Simulation summary

| Crystal | Space group | Functional | Remark | Result |
|---|---|---|---|---|
| Co5NiPt2 | P2/m, #10 | DFT-r2SCAN | the magnetic order is undecided | largest atomic moment 2.08 μB; magnetisation 1.33 T; size of the spin polarisation at Fermi level 59 % |
| K2NaPuCl6 | P2_1/c, #14 | r2SCAN+U | - | calculated band gap 2.06 eV |
| copper(I) dicyanamide | Cmcm, #63 | r2SCAN+rVV10 and r2SCAN | - | electron Frohlich coupling 0.965; electron polaron binding 29 meV; electron polaron mass 0.44 m_e |
| Ca6Pt2N | P2_1/c, #14 | DFT-r2SCAN | - | states at Fermi level with spin-orbit coupling 0.42 per eV per atom; cohesive energy with spin-orbit coupling 3.86 eV/atom |
| Ti4IrPd3 | P4/mmm, #123 | DFT-r2SCAN | - | elastic constant (C11) 303 GPa; elastic constant (C12) 88.4 GPa; elastic constant (C13) 144 GPa; elastic constant (C33) 266 GPa; elastic constant (C44) 80.2 GPa; elastic constant (C66) 40.0 GPa |
| FeIr | Pm-3m, #221 | DFT-r2SCAN | - | energy of the cheapest swap of two unlike atoms 1.98 eV |
| Ti3AuAl2 | Cmmm, #65 | DFT-r2SCAN | - | log moment slope with log volume 0.93; hydrostatic bulk modulus 128 GPa |
| Na3La3S3Te2Se | Cm, #8 | DFT-HSE06 | - | energy of formation -1.86 eV per atom |